We ran DFT-PBEsol on V3MnGa2C2 (#156) and found that its cell volume V is 91.91 Å³ and its number of atoms in the cell is 8. When HfMoP (P-62m) is calculated with DFT (LDA), the unit cell volume (Z = 3) is 135.5 Å³ and the volume per atom is 15.05 Å³.